Computed values

When LuRhF<sub>6</sub> in #148 is calculated with PBEsol (remark: doubtful), the unit cell volume (hexagonal axes) is 358.7 Å³ and the number of formula units Z is 3. We ran r2SCAN on InGa5ScN7 in R3m and found that its unit cell volume (hexagonal axes, 42 atoms) is 519.8 Å³.